{"formula": "InGaAl₂O₆ (indium gallium aluminum oxide)", "sg": "C2/c", "xc": "DFT-HSE06", "shortest distance between two atoms [Å]": 1.758}
{"formula": "Sr₂Ni₂Sn₂N (strontium nickel tin nitride)", "sg": "C2/m", "xc": "DFT-r2SCAN", "shortest distance between two atoms [Å]": 1.740}
{"formula": "Ca-Ir-Pt compound Ca₄IrPt", "sg": "C2/c", "xc": "DFT-r2SCAN", "shortest distance between two atoms [Å]": 2.875}
{"formula": "Ga₂Al₅N₇ (gallium aluminum nitride)", "sg": "C2/m", "xc": "DFT-HSE06", "shortest distance between two atoms [Å]": 2.009}